First-principles data

At the r2SCAN meta-GGA level, Hf2GeAs (P4/mmm) shows a principal EFG component V_zz at the Ge site of 0.34 ×10²¹ V/m², a η of the EFG at Ge of 0.00, a size of the Ge NMR quadrupolar coupling C_Q of 1.61 MHz, a highest-frequency Ge NQR line of 0.268 MHz, a principal EFG component V_zz at the As site of -0.48 ×10²¹ V/m² and a η of the EFG at As of 0.00.